Computed values

Formula	Space group	Method	Remark	Result
amorphous Al0.5Ti0.5O1.27N0.32 on GaN	-	r2SCAN with hybrid band edges	a learned potential made the glass	valence band discontinuity ΔEv (positive if higher in the semiconductor) 0.341 eV
SrPtZnAl	R3m	r2SCAN	-	unscreened Drude plasma energy 5.16 eV; minimum unscreened plasma energy over polarizations 2.61 eV; lowest bulk plasmon energy 12.04 eV; −ε1/ε2 at 633 nm 1.2; solar absorptance at zero transmittance 36 %; visible light transmittance of a 10 nm film 51 %